Calculated properties

Sc₄CoTe [P2₁/m] by r2SCAN -> formation energy -0.51 eV/atom
L12 niobium trialuminide by LDA -> N(E) within ~0.2 eV of EF 0.555 states/eV per atom, Fermi velocity averaged over the Fermi surface 5.301 10⁵ m/s
YAP (yttrium monoaluminate), at 9 GPa by DD-r²SCANH -> theoretical Eg^dir 8.712 eV
Tl₂MgGeSe₄ [I-42m] by r²SCAN+rVV10 -> bulk modulus 32 GPa
half-Heusler ScPdSb, p-type transport by r²SCAN + spin-orbit coupling (remark: The undoped crystal's own electrons and holes change the coefficient by 10 μV/K or more up to 10¹⁸ per cm³ at 300 K, up to 10¹⁹ at 600 K and up to 10²⁰ at 900 K, and the second set's often at heavier doping and lower temperature too. Those values hang on the gap, and on giving electrons and holes the same relaxation time. HSE06 gives these bands a gap of 0.40 eV) -> maximum S²σ/τ at 300 K for abs(S) ≥ 100 μV/K 6.5 ×10¹⁰ W/(m K² s), maximum S²σ/τ at 600 K for abs(S) ≥ 100 μV/K 22 ×10¹⁰ W/(m K² s)
C15H9F5N2O [P-1] by r²SCAN+rVV10 -> me* 3.80 m0
crystalline Ti₃ZrN₄/a-HfO₂ by r2SCAN (remark: a learned potential made the glass; this method failed its lab check) -> EWF 3.629 eV
Ta2NiRuSn2 [I-42d], holes by HSE06 + spin-orbit coupling -> thermoelectric power (TEP) at 300 K with doping of 1e+18 per cubic centimetre 437 μV K⁻¹, thermoelectric power (TEP) at 300 K with doping of 1e+19 per cubic centimetre 246 μV K⁻¹, thermoelectric power (TEP) at 300 K with doping of 1e+20 per cubic centimetre 111 μV K⁻¹, thermoelectric power (TEP) at 300 K with doping of 1e+21 per cubic centimetre 90 μV K⁻¹
HfZn₂Al₅ [C2/m] by r2SCAN -> avg. Bader vol. (Hf) 16.9 Å3, avg. Bader vol. (Zn) 18.7 Å3, avg. Bader vol. (Al) 15.6 Å3
YScSe₂ [R3m] by HSE06 (remark: without LO-TO splitting) -> highest phonon wavenumber at q = 0 (without LO–TO splitting) 254 cm-1
Cs₂TiI₂Cl₄ [I4/mmm] by r²SCAN+rVV10 -> DOS-weighted average of E − E_VBM over occupied Cl 3p states -2.56 eV
NiCr5S8 [P-1] by r2SCAN -> theoretical E_CBM − E_VBM in the gapped spin channel 1.39 eV
infinite-layer SrCuO₂, +1.5% uniaxial strain along [001] by HSE06 -> N(E) within ~0.2 eV of EF 0.139 states/eV per atom, total energy per atom referenced to zero strain 1.567 meV per atom, uniaxial normal stress (compression negative) 2.481 GPa
GaAs/In₀.₈₇₅Al₀.₁₂₅P heterojunction, pseudomorphic on GaAs(001) by HSE06 + spin-orbit coupling -> CBO (second layer relative to the first layer) 0.018 eV, VBO (first layer relative to the second layer) 0.394 eV, theoretical bandgap of the first layer 1.304 eV, theoretical bandgap of the second layer 1.716 eV
Cs₃Ca₂PaSe₆ [C2/m] by r²SCAN+rVV10 -> avg. Bader vol. (Cs) 37.5 Å3, avg. Bader vol. (Ca) 14.3 Å3, avg. Bader vol. (Pa) 20.1 Å3, avg. Bader vol. (Se) 38.8 Å3
TiRh₂Cu (111) [P4/mmm] by RPA, on RPBE's structures -> E_ads^RPA(CO) -1.77 eV
MgAu₅Te [P4/mmm] by r2SCAN -> interband part of Im ε(ω) at a photon energy of 0.5 eV 127, interband part of Im ε(ω) at a photon energy of 0.75 eV 65, interband part of Im ε(ω) at a photon energy of 1 eV 24, interband part of Im ε(ω) at a photon energy of 1.25 eV 13, interband part of Im ε(ω) at a photon energy of 1.5 eV 14, interband part of Im ε(ω) at a photon energy of 2 eV 13
NdOs₂Si₂ (101) [I4/mmm], top layer half a layer of Nd, then Os by r2SCAN -> tensile surface stress τ averaged over in-plane directions 1.5 N/m
stannite-type Cu₂HgSiTe₄, V_Te by r²SCAN+rVV10 with HSE06 band edges -> unpaired-spin count for q = 0 0.00, unpaired-spin count for q = -1 1, unpaired-spin count for q = -2 0.00
Zr₆CoSe₂ [P-62m] by r2SCAN -> volume-normalized absorption cross section of a small nanosphere in water (400–700 nm) 14 μm²/μm³, volume-normalized absorption cross section of a small nanosphere in water (700–1350 nm) 3.9 μm²/μm³
ZnP [Pbca] by HSE06 + spin-orbit coupling -> S (undoped, 900 K) -156 μV K⁻¹
HfHSeBr [R3m] by r²SCAN+rVV10 -> ΔE_hull 0.0 meV per atom, cohesion energy 4.57 eV/atom, ρ 7.50 g/cc, energy of formation including the spin-orbit interaction -1.267 eV/atom
Mg₂NiO₃ [C2/m], at 300 K by r²SCAN+U -> 3rd-order/2nd-order force ratio in percent for thermal displacements with classical statistics 14, Γ_4ph as a percentage of Γ_total for heat-carrying phonons 5
LiAgP₂ [Cc] by r2SCAN -> theoretical energy gap 0.27 eV
silver(I) selenide (Ag₂Se) [Pnma] by r2SCAN -> ρ 8.00 g/cc, energy relative to the most stable decomposition products 9 meV per atom, cohesion energy 2.88 eV/atom; vs measured: Ag2Se (P212121): density = 8 g/cm³, cohesive energy = 2.91 eV per atom (heats of formation)
Zr₃InC [Pm-3m] by r²SCAN-L -> N(E) within ~0.2 eV of EF 0.501 states/eV per atom
melilite-type Pb₂ZnSi₂O₇ by r2SCAN -> me* 0.39 m0
TlClO3 [R3m], electrons by r²SCAN + spin-orbit coupling -> peak τ-scaled power factor σS²/τ at 300 K 24 ×10¹⁰ W/(m K² s), peak τ-scaled power factor σS²/τ at 600 K 57 ×10¹⁰ W/(m K² s), peak τ-scaled power factor σS²/τ at 900 K 78 ×10¹⁰ W/(m K² s)
Cd₂AsCl [Pmma] by r²SCAN+rVV10 -> c-axis hole mass mh,c 0.23 m0, mh* along b 2.1 m0, m*h,a 2.9 m0
Ho₂Ni₂Pb (010) [Cmmm] by r2SCAN -> OH adsorption energy (r2SCAN) -2.05 eV, Cl adsorption energy (r2SCAN) -2.75 eV, atomic chlorine adsorption energy minus OH adsorption energy from the r²SCAN meta-GGA -0.70 eV
Y₂Ir₉B₆ [P6/mmm], 193Ir Mössbauer effect by r2SCAN -> average isomer shift relative to Ir metal -0.11 mm/s
CdAs2 [I4122] by HSE06 + spin-orbit coupling -> intrinsic electrical conductivity in the a direction divided by the relaxation time at 600 K 0.00035 ×10¹⁸ per Ω m s, intrinsic electrical conductivity in the a direction divided by the relaxation time at 900 K 0.016 ×10¹⁸ per Ω m s, undoped electrical conductivity over relaxation time along the c axis at 600 K 0.0011 ×10¹⁸ per Ω m s, undoped electrical conductivity over relaxation time along the c axis at 900 K 0.046 ×10¹⁸ per Ω m s